First-principles data

Formula; Symmetry; Case; Functional; Remark; Result; measured
SbAs3Se6; P21/m; As vacancy, site 2e at 0.59 0.25 0.63; r²SCAN+rVV10 with HSE06 band edges; -; "transition level above valence band (+1/-3) 0.32 eV; transition level below conduction band (+1/-3) 0.62 eV"; -
orthorhombic PbZn4SiTeO10; #62; -; r2SCAN meta-GGA; -; electron effective mass 0.95 m_e; -
La4Sn2Bi; I-42d; -; r2SCAN meta-GGA; -; "Curie temperature 57 K; mean field temperature 64 K; Curie Weiss temperature 64 K; magnon bandwidth 223 meV"; -
alpha-cristobalite SiO2; -; -; r2SCAN meta-GGA; -; "rms displacement along one axis at 0 K (Si) 0.044 Å; rms displacement along one axis at 0 K (O) 0.063 Å"; -
tetragonal Li2PtH4; #139; -; r2SCAN meta-GGA; -; "energy above hull 10 meV/atom; cohesive energy 3.07 eV/atom; density 5.36 g/cm³; formation energy with spin-orbit coupling -0.471 eV/atom"; -
tetragonal TiNbZn6; #123; -; optB86b-vdW; -; formation energy -0.19 eV/atom; -
tetragonal AgHg2AlTe4; #121; n-type carriers; HSE06 with spin–orbit coupling; -; "Seebeck coefficient at 300 K (doping 1e+18 per cm³) -171 μV/K; Seebeck coefficient at 300 K (doping 1e+19 per cm³) -54 μV/K"; -
cubic BaAlZn2; #225; -; DFT-LDA; -; mean Fermi velocity 8.809 10⁵ m/s; -
pyrite-type MnS2; -; -; HSE06 hybrid DFT; -; formation energy -0.77 eV/atom; formation enthalpy = -223.8 kJ/mol (hauserite, 298.15 K)
orthorhombic ZrZnGaAl; #47; -; r2SCAN meta-GGA; -; states at the Fermi level 0.22 per eV per atom; -
triclinic CdSb6S8I4; #2; -; r²SCAN+rVV10; -; "bulk over shear modulus 2.01; longitudinal sound speed 2.68 km/s; transverse sound speed 1.47 km/s; mean sound speed 1.64 km/s; Debye temperature 159 K; minimum lattice thermal conductivity 0.33 W/(m K)"; -
ZrVNi; Amm2; -; r2SCAN meta-GGA; -; "magnetisation 0.059 T; spin polarisation at Fermi level -2 %"; -
Co2CrGa; Fm-3m; -; r2SCAN meta-GGA; -; "mean Bader charge (Co) -0.46 e; mean Bader charge (Cr) 0.74 e; mean Bader charge (Ga) 0.18 e"; -
RuRh3; I4/mmm; (100) surface, 5.7 Å film; r²SCAN-L; -; surface energy 2.54 J/m2; -
Sr2Ni15Zn2; R-3m; -; r2SCAN meta-GGA; -; "states at the Fermi level per eV per atom of its element (Sr 4d) 0.22; states at the Fermi level per eV per atom of its element (Ni 3d) 1.09; states at the Fermi level per eV per atom of its element (Zn 3d) 0.013"; -
Ga6AlN3Sb4; Imm2; -; DFT (PBEsol); -; formation energy 0.10 eV/atom; -
TaNb2Sb3; Imm2; -; DFT (PBEsol); -; volume 20.7 Å³/atom; -
rhombohedral Al6Si5; #167; under an applied pressure of 5 GPa; r2SCAN meta-GGA; -; electron effective mass 0.23 m_e; -
tetragonal TaNbVRu; #99; -; r2SCAN meta-GGA; -; "interband ε2 (3 eV) 22; interband ε2 (5 eV) 17"; -
AlB2(10-12) [P6/mmm] deposited on GaSb(110) [F-43m]; -; -; r²SCAN+rVV10 with HSE06 band edges; this method failed a lab check: a barrier's change between two metals on one substrate; "electron barrier 0.25 eV; hole barrier 0.36 eV"; -
monoclinic MgV2O4; #15; -; r²SCAN+U; -; "electrons per atom (filled shells, V 3d) 3.1; band centre from the valence band top (filled shells, V 3d) -2.60 eV; electrons per atom (filled shells, O 2p) 5.2; band centre from the valence band top (filled shells, O 2p) -4.58 eV"; -
rock-salt BaO; Fm-3m; interstitial Li, in the growth that favours it most; r²SCAN with HSE06 band edges; -; "formation energy with Fermi level at valence band top (charge +1) -1.65 eV; formation energy with Fermi level at valence band top (charge 0) 1.67 eV"; -
monoclinic C12H12S4; #12; under an applied pressure of 4.5 GPa; rVV10; -; volume 9.2 Å³/atom; -
rhombohedral GaSnTe; #166; -; r²SCAN+rVV10; -; bulk modulus 28 GPa; -
rhombohedral RhPd6Pt12; #148; -; r2SCAN meta-GGA; -; "site moments (Rh) 1.32 μB; site moments (Pd) 0.35 μB"; -
rhombohedral Cs2Rb3CuSb2; #166; -; r²SCAN+rVV10; -; distance to the next valence band 0.00 eV; -
tetragonal Cd4BeS5; #119; -; DFT (PBEsol); -; calculated smallest direct gap 1.296 eV; -
orthorhombic LiCuSbO4; #74; -; r²SCAN+U; -; site moments (Cu) 0.70 μB; -
orthorhombic Co2PtAl3; #65; -; r2SCAN meta-GGA; -; "density 8.808 g/cm³; mean distance to the nearest neighbour 2.481 Å; lattice constant a 3.978 Å; lattice constant b 11.88 Å; lattice constant c 3.143 Å; mean distance from the Co site to its 14 nearest neighbours 2.688 Å"; -
VTe2; P-3m1; +3.6% shear strain between [1-100] and [0001]; r²SCAN+D3(BJ); doubtful: the cells may be in different spin or electronic states, so their differences needn't come from the stated change; lowest optical phonon at the zone centre (negative if imaginary) 102.0 cm⁻¹; -
ZrCr2/ZnTe(001) stack; -; -; r2SCAN meta-GGA; -; interface energy 0.37 J/m²; -
CaAuBi; F-43m; -; r²SCAN+rVV10; -; "mean phonon frequency 110 cm-1; Debye temperature of the mean phonon frequency 211 K; widest phonon gap 74 cm-1; zero point energy 20.4 meV/atom; isochoric specific heat at 298 K 0.163 J/(g K)"; -